DFT results

compound & symmetry & theory & remark & result \\
\hline
Cd$_{3}$Mg$_{2}$S$_{3}$Te$_{2}$ & I-4m2 & DFT (PBEsol) & - & unit cell volume 551.8 Å³; number of atoms in the cell 20 \\
rubidium iron molybdate & P-3m1 & r2SCANh & - & unit cell volume (Z = 1) 208.9 Å³; volume per atom 17.41 Å³ \\
Ba2V2Se2OF2 & I4/mmm & HSE06 hybrid DFT & not the ground state & unit cell volume 350.4 Å³; number of atoms in the cell 18 \\
intermetallic YNiAu & P2$_{1}$/c & r2SCAN meta-GGA & - & cell volume V 223.8 Å³; number of atoms in the cell 12 \\
In$_{2}$GaN$_{2}$As & Imm2 & DFT (PBEsol) & - & unit-cell volume (12 atoms) 208.5 Å³; volume per atom 17.38 Å³ \\
LaAcCl6 & P-6 & r2SCAN+rVV10 & - & volume of the conventional unit cell 219.7 Å³; number of formula units Z 1; volume per atom 27.46 Å³ \\
lithium niobate & C2/m & MACE-MPA-0 (machine-learned potential) & - & cell volume 253.3 Å³; number of formula units Z 4 \\
titanium ruthenium phosphide Ti$_{2}$Ru$_{3}$P$_{2}$ & R3m & PET-MAD-S 1.6 (machine-learned potential) & - & unit cell volume (hexagonal axes) 299.0 Å³; number of atoms in the cell 21; volume per atom 14.24 Å³ \\
magnesium zinc nitride Mg$_{2}$ZnN$_{2}$ & I4/mmm & r2SCAN meta-GGA & - & unit-cell volume (Z = 2) 118.7 Å³ \\
LiSr$_{4}$B$_{3}$N$_{6}$ & Im-3m & r2SCAN+rVV10 & - & unit-cell volume (Z = 2) 408.0 Å³ \\
intermetallic Cu$_{6}$Au$_{2}$Ga & C2/m & r2SCAN meta-GGA & - & unit cell volume (18 atoms) 245.0 Å³ \\
SiSbH & Cmc2$_{1}$ & HSE06+D3 & - & volume of the conventional unit cell 229.1 Å³; number of formula units Z 4 \\
yttrium lutetium zirconium oxide YLuZr$_{2}$O$_{7}$ & Imma & DFT (PBEsol) & - & unit cell volume (44 atoms) 560.7 Å³ \\
Mg$_{2}$TeSe & R3m & r2SCAN meta-GGA & - & unit cell volume (hexagonal axes, 12 atoms) 358.8 Å³; volume per atom 29.90 Å³ \\
PtAs2 & Pa-3 & HISS+SOC & - & unit cell volume 210.8 Å³; number of atoms in the cell 12 \\
intermetallic Mg$_{3}$La$_{3}$Pt$_{2}$Pd & P-62m & PET-MAD-S 1.6 (machine-learned potential) & - & unit cell volume 213.7 Å³; number of atoms in the cell 9 \\
ZnSnPSb & Pmm2 & MACE-MPA-0 (machine-learned potential) & - & volume of the conventional unit cell (Z = 1) 110.0 Å³ \\
Na$_{3}$AsOS$_{3}$ & Cmc2$_{1}$ & r2SCAN meta-GGA & - & unit-cell volume 679.7 Å³; number of atoms in the cell 32 \\
Ta$_{3}$CdP$_{2}$S$_{2}$ & P-62m & r2SCAN meta-GGA & - & unit cell volume 437.3 Å³; number of atoms in the cell 24; volume per atom 18.22 Å³ \\
alpha-Bi$_{2}$Pd & C2/m & PET-OMAD-S (machine-learned potential) & - & volume of the unit cell (Z = 4) 297.2 Å³ \\
Hg$_{3}$S$_{2}$Se & P3m1 & DFT (PBE) & - & unit cell volume 337.5 Å³; number of atoms in the cell 12 \\
bcc tantalum & - & BLYP & - & cell volume V 37.72 Å³; number of atoms in the cell 2 \\
Hg$_{2}$AsP$_{2}$Cl & C2/c & r2SCAN meta-GGA & - & unit cell volume 563.0 Å³; number of formula units Z 4 \\
Al6MoWCo4 & I4/mmm & HSE06 hybrid DFT & doubtful & unit cell volume 305.2 Å³; number of formula units Z 2 \\